DFT results

Ti2Se (#194); PBEsol+DMFT; maximum dynamically screened moment of a d shell in the paramagnetic state 0.129 μB; largest unscreened (instantaneous) d-shell local moment 1.631 μB; quasi-particle mass in units of the bare band mass 1.213
Co3Pd (#194); PBEsol+DMFT; maximum dynamically screened moment of a d shell in the paramagnetic state 1.165 μB; largest unscreened (instantaneous) d-shell local moment 1.737 μB; quasi-particle mass in units of the bare band mass 3.076
MgLa2FeS6 (#148); PBEsol+DMFT; maximum dynamically screened moment of a d shell in the paramagnetic state 2.184 μB; largest unscreened (instantaneous) d-shell local moment 2.520 μB
RbMgCrBr6 (#149); PBEsol+DMFT; maximum dynamically screened moment of a d shell in the paramagnetic state 3.162 μB; largest unscreened (instantaneous) d-shell local moment 3.330 μB
FeAsO4 (#5), Sn_Fe center, site fraction 1/4; PBEsol+DMFT; maximum dynamically screened moment of a d shell in the paramagnetic state 4.724 μB; largest unscreened (instantaneous) d-shell local moment 4.750 μB
Mg2PN3 (#36), Ti_Mg center, site fraction 1/12; PBEsol+DMFT; maximum dynamically screened moment of a d shell in the paramagnetic state 1.885 μB; largest unscreened (instantaneous) d-shell local moment 2.063 μB
FeCo2NiN (P4/mmm), on the lattice of FeCo2PdN; PBEsol+DMFT; maximum dynamically screened moment of a d shell in the paramagnetic state 2.372 μB; largest unscreened (instantaneous) d-shell local moment 2.665 μB
Ba2CoGe (#160); PBEsol+DMFT; maximum dynamically screened moment of a d shell in the paramagnetic state 0.420 μB; largest unscreened (instantaneous) d-shell local moment 1.436 μB; quasi-particle mass in units of the bare band mass 1.372
C49 TiSi2 (#63); PBEsol+DMFT; maximum dynamically screened moment of a d shell in the paramagnetic state 0.026 μB; largest unscreened (instantaneous) d-shell local moment 1.633 μB; quasi-particle mass in units of the bare band mass 1.100
CoAuIn (#74); PBEsol+DMFT; maximum dynamically screened moment of a d shell in the paramagnetic state 0.808 μB; largest unscreened (instantaneous) d-shell local moment 1.560 μB; quasi-particle mass in units of the bare band mass 2.397
Sc2ZrNiCu2Al3 (#38), +0.75% isotropic strain within the (100) plane; PBEsol+DMFT; maximum dynamically screened moment of a d shell in the paramagnetic state 0.021 μB; largest unscreened (instantaneous) d-shell local moment 0.957 μB; quasi-particle mass in units of the bare band mass 1.017
Rh2Ni2AsP (P4mm), Sb substituting for As, 1 in 4; PBEsol+DMFT; maximum dynamically screened moment of a d shell in the paramagnetic state 0.038 μB; largest unscreened (instantaneous) d-shell local moment 1.197 μB
PdS2 (Pnnm); PBEsol+DMFT; maximum dynamically screened moment of a d shell in the paramagnetic state 0.108 μB; largest unscreened (instantaneous) d-shell local moment 0.908 μB; quasi-particle mass in units of the bare band mass 1.145
Na2MoF6 (#162); PBEsol+DMFT; maximum dynamically screened moment of a d shell in the paramagnetic state 1.898 μB; largest unscreened (instantaneous) d-shell local moment 2.116 μB
FeNi5Zn2C2 (#139); PBEsol+DMFT; maximum dynamically screened moment of a d shell in the paramagnetic state 0.688 μB; largest unscreened (instantaneous) d-shell local moment 1.861 μB; quasi-particle mass in units of the bare band mass 1.412
Ca2RuNiGe2 (#115), Ir_Ru center, site fraction 1/4; PBEsol+DMFT; maximum dynamically screened moment of a d shell in the paramagnetic state 0.104 μB; largest unscreened (instantaneous) d-shell local moment 1.441 μB
TiFeAs (#189); PBEsol+DMFT; maximum dynamically screened moment of a d shell in the paramagnetic state 0.514 μB; largest unscreened (instantaneous) d-shell local moment 1.792 μB; quasi-particle mass in units of the bare band mass 1.525
Nb6GaSn (Pm-3); PBEsol+DMFT; maximum dynamically screened moment of a d shell in the paramagnetic state 0.178 μB; largest unscreened (instantaneous) d-shell local moment 1.741 μB; quasi-particle mass in units of the bare band mass 1.137
MnPbO3 (#148); PBEsol+DMFT; maximum dynamically screened moment of a d shell in the paramagnetic state 2.932 μB; largest unscreened (instantaneous) d-shell local moment 3.130 μB
L10 CoPt; PBEsol+DMFT; maximum dynamically screened moment of a d shell in the paramagnetic state 1.217 μB; largest unscreened (instantaneous) d-shell local moment 1.779 μB; quasi-particle mass in units of the bare band mass 2.721
YCu3O4 (#223); PBEsol+DMFT; maximum dynamically screened moment of a d shell in the paramagnetic state 0.163 μB; largest unscreened (instantaneous) d-shell local moment 0.660 μB
MnCoZn6 (#225); PBEsol+DMFT; maximum dynamically screened moment of a d shell in the paramagnetic state 2.443 μB; largest unscreened (instantaneous) d-shell local moment 2.808 μB
Ru2AlSi (#123); PBEsol+DMFT; maximum dynamically screened moment of a d shell in the paramagnetic state 0.061 μB; largest unscreened (instantaneous) d-shell local moment 1.379 μB
TiNbCo4Ag2 (#115); PBEsol+DMFT; maximum dynamically screened moment of a d shell in the paramagnetic state 0.295 μB; largest unscreened (instantaneous) d-shell local moment 1.752 μB; quasi-particle mass in units of the bare band mass 1.583